Simulation summary

Q: What does r²SCAN give for ZrPd2Ge2 [I4/mmm]?
A: The unit-cell volume is 169.7 Å³ and the number of formula units Z is 2.